We ran r²SCAN on Na5WO4N (Cmc21) and found that its distance to the convex hull is 0.0 meV per atom, its cohesion energy is 4.40 eV per atom, its density is 4.20 g/cc and its formation energy E_f calculated with spin–orbit coupling (SOC) is -1.714 eV per atom.
We ran PBEsol on orthorhombic Mo2TiZrSi4 (#25) and found that its electronic density of states near the Fermi level (within about 0.4 eV) is 0.628 states/eV per atom.